Pb2Bi2Te2Se3 in P-3m1 by r²SCAN+rVV10 -> calculated density 7.83 g/cc, energy above the lowest-energy combination of other phases 0 meV/atom, cohesive energy 3.20 eV/atom
Cs2Sn2O3 in Pnma by r²SCAN+rVV10 -> electron effective mass 1.90 m₀
ordered GeSe₀.₈₇₅S₀.₁₂₅ in P1̄, triclinic, V_{Se}, site 2i at 0.39 0.41 0.65, in the growth that favours it most by r²SCAN+rVV10 with HSE06 band edges (remark: further charges may be stable) -> formation energy with the Fermi level at midgap 1.88 eV
defect chalcopyrite cadmium gallium selenide by r²SCAN+rVV10 shifted to the HSE06 gap -> theoretical blueshift of the absorption onset from the bandgap 0.04 eV, E_onset (direct absorption, α = 10/μm) 3.46 eV, α_direct at λ = 589 nm 0.00 per μm, ideal solar conversion efficiency of a 0.5 micron thick PV cell without phonon-assisted absorption 12.6 %
GeSiO4 in I41md, +2% uniaxial strain along [110] by DFT (PBEsol) -> lowest optical-branch frequency at the BZ center (negative for an imaginary mode) 189.9 cm^-1, average κL at 300 K 27.19 W/m·K, lattice thermal conductivity perpendicular to the c axis at 300 K 23.39 W/m·K, lattice thermal conductivity κL along c at 300 K 34.79 W/m·K, direction-averaged lattice contribution to the thermal conductivity at 300 K with every element isotopically pure 28.03 W/m·K
La2IrCu in P21/m by r2SCAN meta-GGA -> imaginary part of the dielectric constant due to interband transitions at 3 eV 14, imaginary part of the dielectric constant due to interband transitions at 5 eV 8.4
Li₂SrAsH in Cmcm, orthorhombic by r2SCAN meta-GGA -> hole effective mass along c 0.37 m₀, hole effective mass along [100] 0.38 m₀, mh* (∥ b) 3.2 m₀
CaLa₂Au₂ in P4/mbm, tetragonal by r2SCAN meta-GGA -> average Bader charge of La 1.32 e, average Bader charge of Au -1.81 e
GaAlTeO6 in P42nm, at 300 K by r2SCAN meta-GGA -> κph 24 W/m·K, κ_lat without phonon-isotope scattering 24 W/m·K, lattice thermal conductivity of a polycrystal with 100 nm grains 12 W/m·K, thermal diffusivity α (lattice only) 8.3 mm²/s, isochoric heat capacity Cv 2.85 MJ/(m³ K), Cv-weighted anharmonic phonon linewidth as % of frequency 0.85
KTlBr4 in Pnna by HSE06+D3 -> magnetic moment 0.00 μB per atom
Na2MnCr2Se6 in C2/m by r2SCAN meta-GGA -> magnetic transition temperature (MFA) 270 K, paramagnetic Curie–Weiss temperature 266 K, width of the magnon spectrum 79 meV
Ta₂CSe in R3̄m, rhombohedral by r2SCAN meta-GGA -> theoretical energy gap 0.00 eV
Ti2NH in P3m1 by r2SCAN meta-GGA -> titanium 3d density of states at the Fermi energy per eV per titanium atom 0.48, nitrogen 2p density of states at the Fermi energy per eV per nitrogen atom 0.029, hydrogen 1s density of states at the Fermi energy per eV per hydrogen atom 0.002
Cs₃Ac₂NpSe₆ in C2/m, monoclinic by r²SCAN+rVV10 -> electron DOS mass mde 1.3 m₀, CB effective density of states at 300 K 3.6e+19 cm⁻³, spacing of the two lowest conduction bands in the spin channel of the CBM 0.19 eV, mh 9.8 m₀, mdh* 6.7 m₀, effective density of states in the valence band at 300 K 4.4e+20 cm⁻³
LiLaTe₂ in P3̄m1, trigonal by AM05 -> ΔHf -1.33 eV/atom
cesium scandium molybdate (CsScMo₂O₈) in P3̄m1, trigonal, Oᵢ, in the growth that favours it most by r²SCAN with HSE06 band edges -> formation energy at the VBM for charge state 0 2.31 eV, formation energy at the VBM for charge state -1 5.65 eV, formation energy at the VBM for charge state -2 9.16 eV
Zn₂NiF₆ in C2/m, monoclinic by HSE06 hybrid DFT -> theoretical energy gap 5.93 eV
SiSe₂F₅ in C2/m, monoclinic by r²SCAN+rVV10 -> silicon 3p density of states at the Fermi energy per eV per silicon atom 0.001, selenium 4p density of states at the Fermi energy per eV per selenium atom 0.41, fluorine 2p density of states at the Fermi energy per eV per fluorine atom 0.007
HfSn2Se6 in C2/m by HSE06 hybrid DFT -> electron effective mass 0.57 m₀
NbMo₂Ru₃ in P6̄m2, hexagonal by SOGGA11 (remark: doubtful: it includes the strain energy of another functional's geometry) -> ΔHf 0.04 eV/atom
C₉H₁₈N₄O₆ in P1, triclinic by r²SCAN+rVV10 -> average Bader charge of C 0.85 e, average Bader charge of H 0.29 e, average Bader charge of O -1.27 e, average Bader charge of N -1.29 e
ScF3 in Pm-3m, interstitial Cu by HSE06 hybrid DFT -> (+1/+2) defect level above the top of the valence band 3.69 eV, (+1/+2) defect level below the bottom of the conduction band 5.11 eV, (0/+1) defect level above the top of the valence band 7.25 eV, (0/+1) defect level below the bottom of the conduction band 1.55 eV, (−1/0) defect level above the top of the valence band 7.39 eV, (−1/0) defect level below the bottom of the conduction band 1.40 eV
Zn₃BeS₄ in I4̄2m, tetragonal, V_{Zn}, site 2a at 0 0 0 by r²SCAN with HSE06 band edges -> zero-phonon line for electron capture in charge state -1 2.58 eV, reorganisation energy λ for electron capture by a centre of charge -1 0.40 eV, ⟨ħω⟩ (e⁻ capture, initial q = -1) 41 meV, lower bound on the Huang–Rhys factor S for electron capture in charge state -1 9.7, classical electron capture barrier for charge state -1 3.01 eV, emission peak energy for radiative electron capture in charge state -1 2.19 eV
SrZn₃Ti₄O₁₂ in Im3̄, cubic by r2SCAN meta-GGA -> bulk modulus K 219 GPa
Ca₂AsI in R3̄m, rhombohedral by r²SCAN+rVV10 -> absolute value of eQV_zz/h at the arsenic nucleus 23.7 MHz, highest zero-field quadrupole resonance frequency of the As nuclei 11.8 MHz, principal EFG component Vzz at the I site 2.07 ×10²¹ V/m², quadrupole asymmetry parameter for iodine 0.00, absolute value of eQV_zz/h at the iodine nucleus 34.4 MHz, highest zero-field quadrupole resonance frequency of the I nuclei 10.3 MHz
C₇H₆ClFN₂S in P1̄, triclinic by r²SCAN+rVV10 shifted to the HSE06 gap -> long-wavelength refractive index 1.82, high-frequency dielectric constant 3.32, real refractive index (589 nm) 1.87, double refraction at long wavelengths 0.360, birefringence value (Δn) at λ = 589 nm 0.408, Abbe's number 21
CuAlGeS4 in I-4, (001) surface, ending in Ge over 2 S, from the bulk band edges by r2SCAN meta-GGA -> CBM depth below vacuum 3.32 eV
Fr₃RbNa₂Bi₂ in P3m1, trigonal by r²SCAN+rVV10 -> electron effective mass 0.10 m₀
Pd₅B₂ in C2/c, monoclinic, (311) slab by r2SCAN meta-GGA -> surface energy 1.63 J m-2
AuInTe₂ in I4̄2m, tetragonal by r²SCAN+rVV10 -> K/G 2.59, compressional wave velocity 2.23 km s⁻¹, S-wave velocity VS 1.12 km s⁻¹, average sound velocity 1.26 km s⁻¹, Debye temperature 116 K, minimal lattice thermal conductivity (k_min) 0.24 W/m·K
CaNi₄Ge₆ in I4̄2m, tetragonal by r2SCAN meta-GGA -> unscreened Drude ħω_p 3.70 eV, minimum unscreened plasma energy over polarizations 3.50 eV, position of the lowest plasmon resonance 16.84 eV, solar absorptance αs (opaque) 41 %, VLT (10 nm film) 18 %, hyperbolic bandwidth 0.00 eV
SrCoCl₄ in I4₁/a, tetragonal by r²SCAN+U+rVV10 -> splitting between the top valence band and the next same-spin band 0.11 eV